Calculated properties

TiVC (space group Pnma) by r²SCAN => unit-cell volume 143.6 Å³, number of atoms in the cell 12
TaTl<sub>2</sub>SBr<sub>5</sub> (space group I4mm) by PET-MAD-S 1.6 (machine-learned potential) => cell volume V 557.3 Å³, number of formula units Z 2, volume per atom 30.96 Å³
PtBa<sub>2</sub>Sb<sub>3</sub> (space group Fmmm) by r2SCAN+rVV10 => volume of the conventional unit cell (Z = 8) 1567 Å³
Bi<sub>2</sub>WO<sub>10</sub>Te<sub>2</sub> (space group C2/c) by r2SCAN+rVV10 => cell volume V 851.4 Å³, number of atoms in the cell 60
FeCuRb<sub>2</sub>Cl<sub>6</sub> (space group R-3m) by r2SCAN+rVV10 => unit-cell volume (hexagonal axes) 1432 Å³, number of formula units Z 6
Ni<sub>2</sub>AsBi (space group P-6m2) by PBEsol => unit-cell volume (4 atoms) 65.63 Å³
hafnia (HfO<sub>2</sub>) (space group Pbcn) by PBE => cell volume (Z = 4) 149.6 Å³, volume per atom 12.47 Å³
RuCO3 (space group R-3c) by r²SCAN => conventional cell volume (hexagonal axes) 279.3 Å³, number of formula units Z 6
ordered Sn<sub>0.25</sub>Ge<sub>0.625</sub>Si<sub>0.125</sub> (space group R3m) by GFN1-xTB (tight binding) => volume of the conventional unit cell (hexagonal axes) 623.1 Å³, number of atoms in the cell 24
Co2Ni3CuAl6 (space group Pmm2) by PET-OMat-S (machine-learned potential) => unit-cell volume (Z = 1) 144.7 Å³
AlBa<sub>3</sub>HO<sub>4</sub> (space group Pnma) by r²SCAN => unit cell volume 621.7 Å³, number of formula units Z 4
SrPd4In2Al (space group R-3m) by r²SCAN => unit cell volume (hexagonal axes) 476.4 Å³, number of atoms in the cell 24, volume per atom 19.85 Å³
GaBP<sub>2</sub> (space group P-4m2) by SCAN => unit cell volume 62.20 Å³, number of formula units Z 1
cubic cerium dioxide by r²SCAN => conventional cell volume 160.8 Å³, number of atoms in the cell 12
SmCuGa3 (space group I-4m2) by PBE => cell volume 191.5 Å³, number of formula units Z 2
ordered Hf<sub>0.5</sub>Zr<sub>0.5</sub>O<sub>2</sub> (space group P2<sub>1</sub>2<sub>1</sub>2) by PBEsol => conventional cell volume (12 atoms) 146.0 Å³
Al<sub>4</sub>CuW<sub>2</sub>Si (space group P-4m2) by r²SCAN => volume of the conventional unit cell (Z = 1) 113.0 Å³, volume per atom 14.13 Å³
NaCu3OS (space group R3m) by PBE+U+D3 => conventional cell volume (hexagonal axes) 327.5 Å³, number of atoms in the cell 18
ZnAu<sub>6</sub>La<sub>2</sub> (space group P-3m1) by r²SCAN => unit-cell volume (9 atoms) 194.9 Å³
Ga<sub>5</sub>Al<sub>3</sub>Au<sub>4</sub> (space group P-43m) by PBEsol => unit cell volume 219.6 Å³, number of formula units Z 1, volume per atom 18.30 Å³
GdAuOSe (space group Cmme) by r²SCAN => unit-cell volume 306.7 Å³, number of atoms in the cell 16, volume per atom 19.17 Å³
NaTaF6 (space group Fm-3m) by TM => unit cell volume 577.3 Å³, number of atoms in the cell 32, volume per atom 18.04 Å³
ZnBaRbIO<sub>6</sub> (space group F-43m) by r²SCAN => conventional cell volume 534.0 Å³, number of atoms in the cell 40
Ba2LaSbO6 (space group R-3) by PET-OMat-S (machine-learned potential) => unit cell volume (hexagonal axes, Z = 3) 498.0 Å³
cotunnite-type CaH2 (space group Pnma) by r²SCAN => unit cell volume (12 atoms) 141.5 Å³
ordered CaAuAs<sub>0.25</sub>P<sub>0.75</sub> (space group Fmm2) by r²SCAN => unit cell volume 1029 Å³, number of atoms in the cell 48
GaIn<sub>2</sub>BiS<sub>6</sub> (space group P2<sub>1</sub>/m) by r2SCAN+D4 => unit cell volume (20 atoms) 468.0 Å³
ordered InP<sub>0.2</sub>As<sub>0.8</sub> (space group I-4m2) by r²SCAN => volume of the unit cell 558.6 Å³, number of atoms in the cell 20
ordered Cs<sub>1.5</sub>Rb<sub>0.5</sub>Te<sub>0.5</sub>S<sub>0.5</sub>Se<sub>2</sub> (space group Cm) by MACE-MPA-0 (machine-learned potential) => unit-cell volume (20 atoms) 819.8 Å³
ZrScCN (space group P4/nmm) by r²SCAN => cell volume 98.40 Å³, number of formula units Z 2
Pb<sub>2</sub>SrTe<sub>3</sub> (space group P-3m1) by HSE06 => unit cell volume (6 atoms) 214.5 Å³
TaHg<sub>2</sub>Bi<sub>2</sub>O<sub>4</sub>F<sub>4</sub> (space group P2<sub>1</sub>/c) by r2SCAN+rVV10 => unit cell volume (Z = 2) 390.5 Å³